DFT results

NbS₄Tl₃ (#217) / r²SCAN / unit cell volume 462.1 Å³ / number of formula units Z 2
BaSSrTe (#160) / MS1 / unit cell volume (hexagonal axes) 428.5 Å³ / number of formula units Z 3 / volume per atom 35.71 Å³
cobalt monosilicide (CoSi) (#194) / PBEsol / conventional cell volume (4 atoms) 57.60 Å³
PtTi₂ (#139) / r²SCAN / volume of the conventional unit cell 95.17 Å³ / number of formula units Z 2
fluorite-type lutetium dihydride (#225) / PET-OMAD-S (machine-learned potential) / volume of the unit cell (Z = 4) 122.8 Å³
Sn4GeSeTe4 (R3m) / SevenNet-0 (machine-learned potential) / unit-cell volume (hexagonal axes, 30 atoms) 938.5 Å³ / volume per atom 31.28 Å³
WNbSi4 (I41/amd) / MACE-MPA-0 (machine-learned potential) / unit cell volume 333.4 Å³ / number of atoms in the cell 24
CoFeLu (#74) / r²SCAN / volume of the unit cell 183.4 Å³ / number of atoms in the cell 12
yttrium chloride (YCl₃) (#12) / r²SCAN / volume of the conventional unit cell 510.9 Å³ / number of atoms in the cell 16 / volume per atom 31.93 Å³
MnP-type palladium monosilicide / r²SCAN / unit cell volume (8 atoms) 118.4 Å³
KO₆ScZr₂ (#123) / MACE-MPA-0+D3(BJ) (machine-learned potential) / unit cell volume 138.5 Å³ / number of atoms in the cell 10
V3Mo5 (P4/mmm) / LDA / volume of the conventional unit cell (8 atoms) 113.3 Å³ / volume per atom 14.16 Å³
CN₃Ti₆ (#11) / r²SCAN / unit cell volume (Z = 2) 222.8 Å³
Ba₂CoN₂ (#12) / r²SCAN / unit cell volume (Z = 4) 408.2 Å³
CuAu-type copper gallium diselenide / mBEEF / volume of the conventional unit cell 88.02 Å³ / number of atoms in the cell 4
HfSe₈Zr₃ (#65) / PBEsol / unit cell volume 541.0 Å³ / number of formula units Z 2
Ga3P3H2 (R3m) / PBE+D3(BJ) / unit cell volume (hexagonal axes, Z = 3) 413.8 Å³ / volume per atom 17.24 Å³
CNTiW (#143) / PET-OMat-S (machine-learned potential) / volume of the conventional unit cell (Z = 3) 130.9 Å³
moschelite (mercurous iodide) / LDA (remark: doubtful: it relaxed to a cell whose proportions differ from the given one's by over 8%) / conventional cell volume 244.6 Å³ / number of atoms in the cell 8
AlNi₂Te (#129) / r²SCAN+rVV10 / cell volume 134.8 Å³ / number of formula units Z 2 / volume per atom 16.85 Å³
cesium sodium yttrium chloride (Cs₂NaYCl₆) (#225) / PET-OMAD-S (machine-learned potential) / unit cell volume (Z = 4) 1212 Å³
O₁₁Sb₂Ti₄ (#12) / r²SCAN / unit-cell volume (Z = 2) 410.9 Å³ / volume per atom 12.08 Å³
In5N4As (Imm2) / PBE / cell volume V (20 atoms) 363.0 Å³
CsRbNa2Ti2O6 (Amm2) / PBE0-1/3+SOC / unit cell volume 367.2 Å³ / number of formula units Z 2 / volume per atom 15.30 Å³